DFT results

Compound; Symmetry; Case; Functional; Result
lanthanum copper oxytelluride; P4/nmm, No. 129; -; DD-r2SCANH with spin-orbit coupling; DD-r²SCANH Eg(min. direct) − Eg(fundamental) 0.00 eV
Rb2PoSe4; C2/m, No. 12; absolute temperature 300 K; r2SCAN+rVV10; "median group speed of heat-carrying modes in the direction of best heat conduction 1.1 km s⁻¹; median τ of heat-carrying phonons along the κ_max direction 6.2 ps"
ZrFeO4; I4/mcm, No. 140; -; r2SCAN+U; net magnetization 0.00 μB/atom
thallium nickelate perovskite; P21/c, No. 14; -; r2SCAN+U; "principal EFG component Vzz at the Tl site -15.1 ×10²¹ V/m²; (Vxx − Vyy)/Vzz at the Tl site 0.34"